Computed values

intermetallic FeIr2Rh [#119] / DFT (PBEsol) / frequency of the lowest Γ-point optical mode (negative values denote imaginary frequencies) 137.7 cm-1
lanthanum chromium germanide (LaCrGe3) [#194] / DFT (r2SCAN) / intensity reflection coefficient at 450 nm 53 % / intensity reflection coefficient at 550 nm 56 % / intensity reflection coefficient at 633 nm 54 % / intensity reflection coefficient at 650 nm 54 %
β-AgI [P63mc] / r²SCAN+rVV10 and r²SCAN / highest thickness-shear piezoelectric coupling K² 10.7 % / maximum e31,f of a clamped film 0.33 C/m2 / energy harvesting figure of merit in the optimum orientation 1.9 GPa
iron gallium silicide (Fe6GaSi) [#123] / DFT (r2SCAN) / phonon cut-off frequency ν_max 358 cm-1 / DOS-weighted average phonon frequency ωav 223 cm-1 / θD (from mean phonon frequency) 428 K / widest gap in the phonon density of states 0 cm-1 / zero-point energy (ZPE) 41.5 meV atom⁻¹ / heat capacity per unit mass at constant volume and 298 K 0.416 J/(g K)
intermetallic CuGa5 [#65] / DFT (r2SCAN) / N(EF) 0.36 per eV per atom
HfTiSi2O8 [#119] / DFT (r2SCAN) / energy above the hull (EAH) 79 meV atom⁻¹ / cohesive energy (E_coh) 6.83 eV per atom / density ρ 5.54 g/cc / heat of formation with spin-orbit effects included -3.232 eV per atom
ZnCoF6 [R-3] / r²SCAN+U and HSE06 / electronic dielectric constant 3.07 / ε_ionic 3.42 / real part of the refractive index 1.75 / double refraction 0.032 / below-gap reflectance 0.075 / high-frequency polarizability α∞ 8.76 Å³ per formula unit
barium scandium silicide (BaScSi) [#129] / DFT (r2SCAN) / (ρλ)_max (worst transport axis) 39.5 ×10⁻¹⁶ Ω m² / degree of spin polarization of the current 21 %